Computed values

| Crystal | Symmetry | Method | RPA energy of the ferromagnetic state relative to the most stable antiparallel order [meV per magnetic atom] |
|---|---|---|---|
| CuCrF8 | P-1 | derived from the RPA on the spins' coupling (on r2SCAN+U's orbitals) | 52 |